Computed values

Q: What does the study of a defect (r2SCAN+rVV10, along one configuration coordinate) give for Sb on Te's site in Be2TeSe (Pmc21)?
A: The acceptor emission bandwidth at RT is 0.36 eV and the Huang–Rhys parameter S of the defect center is 7.0.

Q: What does the study of a defect (r2SCAN, along one configuration coordinate) give for Li on Zn's site in CuZn10Ga3Al4TaV5N24 (P1)?
A: The acceptor emission bandwidth at RT is 0.28 eV and the Huang–Rhys parameter S of the defect center is 2.8.

Q: What does r²SCAN give for N on the O site in monoclinic La2W2O9 (P21/c)?
A: The acceptor emission bandwidth at RT is 0.70 eV and the Huang–Rhys parameter S of the defect center is 19.5.